Computed values

| crystal | space group | case | functional | remark | result |
|---|---|---|---|---|---|
| tetragonal intermetallic Ru2CuAl | P4/mmm | - | DFT (LDA) | - | average DOS within approximately ±0.2 eV of the Fermi level 0.828 states/eV per atom; mean Fermi velocity ⟨vF⟩ 3.888 10⁵ m/s |
| trigonal HgSn2Se2Te | P3m1 | - | DFT (r2SCAN) | - | volume per atom 27.5 Å^3/atom |
| tetragonal LaPdGe2Si | I4mm | -2% isotropic strain within the (100) plane | MACE-MPA-0 (machine-learned potential) | - | wavenumber of the lowest-lying optical phonon at the Brillouin zone centre (negative if imaginary) 85.96 cm⁻¹ |
| orthorhombic SrZn2O3 (strontium zinc oxide) | Immm | lithium dopant on a strontium site (Li(Sr)) | r2SCAN with HSE06 band edges | further charges may be stable | number of unpaired electrons in the 0 charge state 1; number of unpaired electrons in the -1 charge state 0.00 |